DFT results

Pb5Bi2Se2S6 (P-3m1)
functional: r2SCAN+rVV10
field gradient Vzz (Bi): -0.083 ×10²¹ V/m²
field gradient's asymmetry (Bi): 0.00
quadrupole coupling size (Bi): 0.851 MHz
highest NQR line (Bi): 0.142 MHz
field gradient Vzz (Se): -4.58 ×10²¹ V/m²
field gradient's asymmetry (Se): 0.00

Y3Cu2Ge4 (C2/m)
functional: r2SCAN
field gradient Vzz (Cu): 2.94 ×10²¹ V/m²
field gradient's asymmetry (Cu): 0.51
quadrupole coupling size (Cu): 15.6 MHz
highest NQR line (Cu): 8.15 MHz

BaPbMgBr6 (P-31c)
functional: r2SCAN+rVV10
field gradient Vzz (Mg): -0.064 ×10²¹ V/m²
field gradient's asymmetry (Mg): 0.00
quadrupole coupling size (Mg): 0.307 MHz
highest NQR line (Mg): 0.092 MHz
field gradient Vzz (Br): -12.9 ×10²¹ V/m²
field gradient's asymmetry (Br): 0.08

NiPd2Pt (C2/m)
functional: r2SCAN
field gradient Vzz (Ni): 2.98 ×10²¹ V/m²
field gradient's asymmetry (Ni): 0.06
quadrupole coupling size (Ni): 11.7 MHz
highest NQR line (Ni): 5.84 MHz
field gradient Vzz (Pd): 2.03 ×10²¹ V/m²

Ti3VZn4 (Pmmm)
functional: r2SCAN
field gradient Vzz (V): 1.12 ×10²¹ V/m²
field gradient's asymmetry (V): 0.15
quadrupole coupling size (V): 1.40 MHz
highest NQR line (V): 0.300 MHz

WMoTe2Se2 (P-6m2)
functional: r2SCAN+rVV10
field gradient Vzz (Te): -19.6 ×10²¹ V/m²
field gradient's asymmetry (Te): 0.00
field gradient Vzz (Se): -10.0 ×10²¹ V/m²
field gradient's asymmetry (Se): 0.00

ZrTi2H4 (Fd-3m)
functional: r2SCAN
field gradient Vzz (Zr): 0.00 ×10²¹ V/m²
field gradient Vzz (Ti): -3.24 ×10²¹ V/m²
field gradient's asymmetry (Ti): 0.00
quadrupole coupling size (Ti): 19.4 MHz
highest NQR line (Ti): 4.15 MHz
field gradient Vzz (H): 0.28 ×10²¹ V/m²

U2NpZrN4 (P2/m)
functional: r2SCAN
field gradient Vzz (Zr): -2.87 ×10²¹ V/m²
field gradient's asymmetry (Zr): 0.20
quadrupole coupling size (Zr): 12.2 MHz
highest NQR line (Zr): 3.64 MHz

potassium hexacyanoplatinate (P-31m)
functional: r2SCAN
field gradient Vzz (K): 0.84 ×10²¹ V/m²
field gradient's asymmetry (K): 0.00
quadrupole coupling size (K): 1.23 MHz
highest NQR line (K): 0.615 MHz
field gradient Vzz (C): -4.36 ×10²¹ V/m²
field gradient's asymmetry (C): 0.07

LaRhCuSn2 (P21/m)
functional: r2SCAN
field gradient Vzz (Cu): -0.64 ×10²¹ V/m²
field gradient's asymmetry (Cu): 0.63
quadrupole coupling size (Cu): 3.43 MHz
highest NQR line (Cu): 1.82 MHz

Zr2CuZn16 (R3m)
functional: r2SCAN
field gradient Vzz (Cu): -1.62 ×10²¹ V/m²
field gradient's asymmetry (Cu): 0.00
quadrupole coupling size (Cu): 8.60 MHz
highest NQR line (Cu): 4.30 MHz

KTi2SbO6 (C2/c)
functional: r2SCAN
field gradient Vzz (K): 1.43 ×10²¹ V/m²
field gradient's asymmetry (K): 0.12
quadrupole coupling size (K): 2.09 MHz
highest NQR line (K): 1.05 MHz
field gradient Vzz (Ti): -3.84 ×10²¹ V/m²
field gradient's asymmetry (Ti): 0.57

Y5ScCu4 (P4/mmm)
functional: r2SCAN
field gradient Vzz (Sc): 0.13 ×10²¹ V/m²
field gradient's asymmetry (Sc): 0.00
quadrupole coupling size (Sc): 0.690 MHz
highest NQR line (Sc): 0.148 MHz

LaSc3 (P-6m2)
functional: r2SCAN
field gradient Vzz (La): -15.6 ×10²¹ V/m²
field gradient's asymmetry (La): 0.00
quadrupole coupling size (La): 77.5 MHz
highest NQR line (La): 16.6 MHz

C14H12ClNO3 (P-1)
functional: r2SCAN+rVV10
field gradient Vzz (N): 4.78 ×10²¹ V/m²
field gradient's asymmetry (N): 0.85
quadrupole coupling size (N): 2.36 MHz
highest NQR line (N): 2.28 MHz
field gradient Vzz (Cl): 34.6 ×10²¹ V/m²
field gradient's asymmetry (Cl): 0.12

Cs2Ag2PbF6 (C2/m)
functional: r2SCAN
field gradient Vzz (Pb): -10.1 ×10²¹ V/m²
field gradient's asymmetry (Pb): 0.82